1. orthorhombic CsNpBr4 (Cmcm): r2SCAN+U energy above the convex hull 52 meV per atom, D_calc 4.32 g cm⁻³
2. orthorhombic LaAgSe2 (P212121): r2SCAN+rVV10 energy above the convex hull 70 meV per atom, cohesive energy 4.66 eV per atom, D_calc 6.17 g cm⁻³
3. orthorhombic Pd2Te3 (Cmcm): r2SCAN+rVV10 energy above the convex hull 89 meV per atom, cohesive energy 3.55 eV per atom, D_calc 7.07 g cm⁻³, formation energy E_f calculated with spin–orbit coupling (SOC) -0.261 eV per atom
4. rhombohedral Mg2NiWO6 (R3): r2SCAN+U energy above the convex hull 51 meV per atom, D_calc 6.17 g cm⁻³
5. monoclinic NaCeSn2Br8 (P2/m): r2SCAN+U energy above the convex hull 35 meV per atom, D_calc 4.07 g cm⁻³
6. monoclinic C12H10CrO3S (P21): r2SCAN+rVV10 energy above the convex hull 277 meV per atom, cohesive energy 5.08 eV per atom, D_calc 1.68 g cm⁻³
7. monoclinic C13H10BrN3 (P21): r2SCAN+rVV10 energy above the convex hull 281 meV per atom, cohesive energy 5.13 eV per atom, D_calc 1.77 g cm⁻³
8. triclinic C12H12N2O3 (P-1): r2SCAN+rVV10 energy above the convex hull 295 meV per atom, cohesive energy 4.92 eV per atom, D_calc 1.50 g cm⁻³
9. orthorhombic K3Al2(PO4)3 (Pna21): r²SCAN energy above the convex hull 0.0 meV per atom, cohesive energy 5.42 eV per atom, D_calc 2.44 g cm⁻³
10. hexagonal AgRhO2 (P63/mmc): r²SCAN energy above the convex hull 0.0 meV per atom, cohesive energy 4.22 eV per atom, D_calc 7.91 g cm⁻³
11. triclinic C13H13F3N2O2 (P-1): r2SCAN+rVV10 energy above the convex hull 278 meV per atom, cohesive energy 4.88 eV per atom, D_calc 1.57 g cm⁻³
12. trigonal LaPtAlO6 (P312): r²SCAN energy above the convex hull 130 meV per atom, cohesive energy 5.47 eV per atom, D_calc 6.50 g cm⁻³, formation energy E_f calculated with spin–orbit coupling (SOC) -2.127 eV per atom
13. MgVSiO5 (Cc): r2SCAN+U energy above the convex hull 56 meV per atom, D_calc 3.68 g cm⁻³
14. monoclinic Na2Tl3InI6 (C2/m): r2SCAN+rVV10 energy above the convex hull 29 meV per atom, cohesive energy 2.63 eV per atom, D_calc 5.49 g cm⁻³, formation energy E_f calculated with spin–orbit coupling (SOC) -0.861 eV per atom
15. monoclinic Hg2In2ThI6 (C2/m): r2SCAN+rVV10 energy above the convex hull 98 meV per atom, cohesive energy 2.71 eV per atom, D_calc 5.68 g cm⁻³, formation energy E_f calculated with spin–orbit coupling (SOC) -0.701 eV per atom
16. orthorhombic RbTa3O6(TeO3)2 (Pbcm): r²SCAN energy above the convex hull 0.0 meV per atom, cohesive energy 5.92 eV per atom, D_calc 6.83 g cm⁻³, formation energy E_f calculated with spin–orbit coupling (SOC) -2.397 eV per atom